Within MACE-MPA-0 (machine-learned potential), BaPbTi2O6 [P4/mmm] is found to have a unit cell volume (Z = 1) of 128.5 Å³.
Within r²SCAN, orthorhombic NaK₃Br₄ [Cmmm] is found to have a unit cell volume of 538.6 Å³ and a number of atoms in the cell of 16.
Within r²SCAN, orthorhombic InSn [Cmmm] is found to have a unit cell volume (Z = 2) of 107.7 Å³.
monoclinic Pb₂O₃ [P2₁/c] was studied in vdW-DF3-opt2, where its cell volume V (20 atoms) equals 314.8 Å³.
tetragonal Mn₂IrRh₂PtAl₂ [P4̄m2] was studied in PBEsol, where its cell volume V equals 108.5 Å³, its number of atoms in the cell equals 8 and its volume per atom equals 13.56 Å³.
trigonal Rb₂NaRhH₆ [P3̄m1] was studied in BLYP, where its unit cell volume equals 194.4 Å³, its number of formula units Z equals 1 and its volume per atom equals 19.44 Å³.
Within PBEsol, trigonal SrMg₂F₆ [P3̄1m] is found to have a cell volume (9 atoms) of 122.4 Å³.
Within r²SCAN, 3R-Ta₂CS₂ is found to have a volume of the unit cell (hexagonal axes) of 249.0 Å³ and a number of atoms in the cell of 15.
orthorhombic BaAg₂GaO₄ [I222] was studied in r²SCAN, where its unit cell volume equals 238.7 Å³ and its number of formula units Z equals 2.
Sc2Au2Sn [P4/mbm] was studied in r²SCAN, where its volume of the conventional unit cell (Z = 2) equals 203.5 Å³.
Within B3LYP, orthorhombic CsCeCdSe₃ [Cmcm] is found to have a conventional cell volume (24 atoms) of 876.5 Å³ and a volume per atom of 36.52 Å³.
Ru3RhAl4 [Pmmm] was studied in MACE-MPA-0 (machine-learned potential), where its conventional cell volume (Z = 1) equals 108.6 Å³.
tetragonal KMgSb [P4/nmm] was studied in PBEsol, where its cell volume V (Z = 2) equals 186.1 Å³ and its volume per atom equals 31.02 Å³.
orthorhombic Ag₂S [Cmcm] was studied in r2SCAN+rVV10, where its volume of the unit cell equals 232.3 Å³ and its number of formula units Z equals 4.
Within r²SCAN, tetragonal Ca₂Pt₃AuAl₄ [P4̄m2] is found to have a cell volume of 190.9 Å³ and a number of formula units Z of 1.
Within r2SCAN+D3(BJ), monoclinic In₂Ga₄Se₃S₃ [Cm] is found to have a cell volume of 590.4 Å³ and a number of formula units Z of 2.
Within PET-OMat-S (machine-learned potential), tetragonal BaTi₂Ir₂ [I4/mmm] is found to have a volume of the conventional unit cell of 218.4 Å³ and a number of atoms in the cell of 10.
Sr8Ti7SiO24 [R-3] was studied in r²SCAN, where its unit cell volume (hexagonal axes) equals 1398 Å³ and its number of atoms in the cell equals 120.
Within r²SCAN, Li2CdSn [Fm-3m] is found to have a cell volume V (Z = 4) of 299.0 Å³.
Within PBEsol, La2AsP [P4/mmm] is found to have a cell volume V of 110.4 Å³ and a number of atoms in the cell of 4.
haydeeite (Cu₃Mg(OH)₆Cl₂) was studied in AM05, where its volume of the unit cell equals 194.0 Å³ and its number of formula units Z equals 1.
Within r2SCAN+rVV10, triclinic TlC₄O₂F₂ [P1̄] is found to have a unit-cell volume of 228.1 Å³, a number of formula units Z of 2 and a volume per atom of 12.67 Å³.
tetragonal SnSi₇ [P4̄m2] was studied in GFN1-xTB (tight binding), where its conventional cell volume equals 184.3 Å³ and its number of atoms in the cell equals 8.
orthorhombic BaO₂ [Cmcm] was studied in r2SCAN0, where its unit-cell volume (12 atoms) equals 243.8 Å³.
Within r2SCAN+rVV10, hexagonal GeSiAs₂ [P6₃mc] is found to have a cell volume of 189.1 Å³ and a number of formula units Z of 2.
Cs3NiO2(O2)2 [P-1] was studied in r2SCAN+U, where its unit cell volume (20 atoms) equals 457.2 Å³.
Within MACE-MPA-0 (machine-learned potential), orthorhombic BaPrAlO₄ [Fmm2] (remark: doubtful: it relaxed to a cell whose proportions differ from the given one's by over 8%) is found to have a conventional cell volume of 394.1 Å³ and a number of formula units Z of 4.
Within PBEsol, rhombohedral Al₆SbAs₅ [R3] is found to have a conventional cell volume (hexagonal axes, 36 atoms) of 860.1 Å³ and a volume per atom of 23.89 Å³.
tetragonal VCoRhGe [I4̄m2] was studied in r²SCAN, where its unit cell volume equals 101.3 Å³ and its number of formula units Z equals 2.
Within r2SCAN+D3(BJ), rhombohedral Ag₂IrBr₆ [R3̄] is found to have a unit cell volume (hexagonal axes, Z = 3) of 703.5 Å³.
Within PBE+D3, orthorhombic BeGeAsP [I2₁2₁2₁] is found to have a unit cell volume (16 atoms) of 300.8 Å³.
monoclinic Ca₈Si₁₉O₄₀F₁₂ [P2] was studied in r²SCAN, where its volume of the conventional unit cell (79 atoms) equals 1053 Å³ and its volume per atom equals 13.33 Å³.